Computed values

According to r2SCAN, In3GaAsPSb2 (Cm) has a cell volume V of 471.0 Å³, a number of formula units Z of 2 and a volume per atom of 29.43 Å³.
At the r²SCAN+D3(BJ) level, HfZr3S8 (Pm) shows a cell volume of 274.8 Å³, a number of formula units Z of 1 and a volume per atom of 22.90 Å³.
According to r²SCAN+rVV10, CoNiAs (F-43m) has a cell volume of 153.2 Å³ and a number of atoms in the cell of 12.
At the HSE06 level, Rb2LuGaBr5Cl (P1, #1) shows a volume of the conventional unit cell of 364.7 Å³, a number of atoms in the cell of 10 and a volume per atom of 36.47 Å³.
At the PET-OMat-S (machine-learned potential) level, Pd5Ag2Se (I4mm, #107) shows a cell volume (Z = 2) of 265.2 Å³.
At the r²SCAN+rVV10 level, Pt5CdAs (P4/mmm, #123) shows a unit cell volume of 113.1 Å³ and a number of formula units Z of 1.
According to r2SCAN, MoFe4Ge4 (I4/m) has a conventional cell volume of 268.7 Å³, a number of atoms in the cell of 18 and a volume per atom of 14.93 Å³.
At the r2SCAN level, K3TaSe6 (P-42m) shows a unit cell volume (Z = 2) of 652.4 Å³.
According to PBEsol, Ag4C2SO5 (Pm, #6) has a cell volume (Z = 1) of 164.8 Å³ and a volume per atom of 13.73 Å³.
According to PBEsol, La2Co2PbGe3Si2 (C2, #5) has a conventional cell volume (20 atoms) of 374.4 Å³.
According to r2SCAN, K4SrU3O12 (Im-3m) has a unit cell volume (40 atoms) of 659.2 Å³.
According to PBEsol, AsInP2 (Cm, #8) has a unit cell volume (Z = 6) of 504.3 Å³.
At the r²SCAN+rVV10 level, Cs6HfS4 (P63mc, #186) shows a cell volume of 882.2 Å³, a number of atoms in the cell of 22 and a volume per atom of 40.10 Å³.
At the r2SCAN level, GeSi7 (R3m, #160) shows a cell volume V (hexagonal axes) of 490.7 Å³, a number of atoms in the cell of 24 and a volume per atom of 20.44 Å³.
According to r²SCAN+rVV10, FeCr(BO3)2 (R32, #155) has a volume of the unit cell (hexagonal axes) of 523.2 Å³ and a number of formula units Z of 6.
At the SCAN level, LaAgCdSb2 (P3m1, #156) shows a unit cell volume of 139.9 Å³ and a number of atoms in the cell of 5.
According to r²SCAN+rVV10, Nb2VTe4Se2 (P3m1) has a volume of the unit cell (9 atoms) of 232.9 Å³.
At the r2SCAN level, Pt2Cu5 (C2/m, #12) shows a conventional cell volume of 177.4 Å³ and a number of atoms in the cell of 14.
According to HSEsol, RbAgCl3 (I4/mmm, #139) has a unit cell volume of 523.6 Å³ and a number of atoms in the cell of 20.
According to PBEsol, AlB3Sb3As (Pm) has a volume of the unit cell of 152.9 Å³ and a number of formula units Z of 1.
According to EAM (force field), Au4Ag (C2/m) has a volume of the conventional unit cell (Z = 2) of 168.7 Å³ and a volume per atom of 16.87 Å³.
At the HSE06 level, V2CuSi (P4/mmm, #123) shows a cell volume V (Z = 1) of 49.63 Å³.
At the r²SCAN+rVV10 level, BaSbTe3F (P4/nmm, #129) shows a volume of the unit cell (12 atoms) of 360.4 Å³.
At the PBEsol level, Pt5SnP (P4/mmm, #123) shows a unit-cell volume of 109.7 Å³, a number of formula units Z of 1 and a volume per atom of 15.67 Å³.
According to PBEsol, Sc6Os3RuAu2 (I4mm) has a unit-cell volume of 404.4 Å³ and a number of formula units Z of 2.
According to HSEsol, LaTiSbO6 (P312, #149) has a conventional cell volume of 119.3 Å³, a number of atoms in the cell of 9 and a volume per atom of 13.26 Å³.
According to BLYP, Sr2Ir (Fm-3m) has a volume of the conventional unit cell of 387.2 Å³, a number of formula units Z of 4 and a volume per atom of 32.26 Å³.
According to r2SCAN, RbSO4F (P-1) has a unit-cell volume (Z = 2) of 216.2 Å³.
According to r2SCAN, Cs2NaFeI6 (P-3m1, #164) has a unit-cell volume of 433.5 Å³ and a number of atoms in the cell of 10.
At the PBEsol level, Rh3CoRu3Ti (Pmm2, #25) shows a unit cell volume of 106.4 Å³ and a number of formula units Z of 1.
According to PET-OMat-S (machine-learned potential), Ti3VO8 (C222, #21) has a volume of the unit cell (Z = 2) of 280.4 Å³ and a volume per atom of 11.68 Å³.
At the WC level, beta-lanthanum metal shows a unit-cell volume of 137.3 Å³, a number of atoms in the cell of 4 and a volume per atom of 34.32 Å³.